Computed values

r2SCAN+U run on CaMgMnCl6 (P4_2nm) finished: Mg quadrupolar coupling magnitude = 2.05 MHz, highest-frequency Mg NQR line = 0.574 MHz, V_zz(Mn) = 1.06 ×10²¹ V/m², electric field gradient asymmetry η at the manganese nucleus = 0.84, Mn quadrupolar coupling magnitude = 8.44 MHz, highest-frequency Mn NQR line = 2.29 MHz
r2SCAN run on Sc2Ni2Rh4B (I4/mmm) finished: B quadrupolar coupling magnitude = 0.358 MHz, highest-frequency B NQR line = 0.179 MHz
r2SCAN run on Zr3PdPt2Zn3 (P-62m) finished: Pd quadrupolar coupling magnitude = 46.9 MHz, highest-frequency Pd NQR line = 14.1 MHz, V_zz(Zn) = 1.50 ×10²¹ V/m², electric field gradient asymmetry η at the zinc nucleus = 0.70, Zn quadrupolar coupling magnitude = 4.43 MHz, highest-frequency Zn NQR line = 1.23 MHz
r2SCAN run on Mg4Rh7Sb6 (Im-3m) finished: Sb quadrupolar coupling magnitude = 27.6 MHz, highest-frequency Sb NQR line = 8.27 MHz
r2SCAN run on cubic antiperovskite Mn3InN finished: In quadrupolar coupling magnitude = 44.2 MHz, highest-frequency In NQR line = 7.37 MHz, V_zz(N) = -0.08 ×10²¹ V/m², electric field gradient asymmetry η at the nitrogen nucleus = 0.00, N quadrupolar coupling magnitude = 0.041 MHz, highest-frequency N NQR line = 0.031 MHz
r2SCAN+rVV10 run on CsLi2Ca2Br7 (I4/mmm) finished: Li quadrupolar coupling magnitude = 0.025 MHz, highest-frequency Li NQR line = 0.012 MHz, V_zz(Ca) = -0.48 ×10²¹ V/m², electric field gradient asymmetry η at the calcium nucleus = 0.00, Ca quadrupolar coupling magnitude = 0.477 MHz, highest-frequency Ca NQR line = 0.102 MHz
r2SCAN run on Ba2SrCa3 (Cmmm) finished: Sr quadrupolar coupling magnitude = 8.89 MHz, highest-frequency Sr NQR line = 1.41 MHz
r2SCAN+rVV10 run on C9H10ClN3O5Ru (P-1) finished: Cl quadrupolar coupling magnitude = 27.7 MHz, highest-frequency Cl NQR line = 13.8 MHz
r2SCAN+rVV10 run on RbLiTlCl3 (P21/m) finished: Li quadrupolar coupling magnitude = 0.066 MHz, highest-frequency Li NQR line = 0.036 MHz, V_zz(Tl) = -6.97 ×10²¹ V/m², electric field gradient asymmetry η at the thallium nucleus = 0.59
r2SCAN run on Na2PaTi2S6 (C2/m) finished: Ti quadrupolar coupling magnitude = 5.20 MHz, highest-frequency Ti NQR line = 1.11 MHz
r2SCAN run on Zr2PtGe2 (P4/mbm) finished: Ge quadrupolar coupling magnitude = 37.3 MHz, highest-frequency Ge NQR line = 6.05 MHz
r2SCAN run on ZrNiP (P-6m2) finished: Ni quadrupolar coupling magnitude = 2.42 MHz, highest-frequency Ni NQR line = 1.21 MHz, V_zz(P) = 0.71 ×10²¹ V/m², electric field gradient asymmetry η at the phosphorus nucleus = 0.00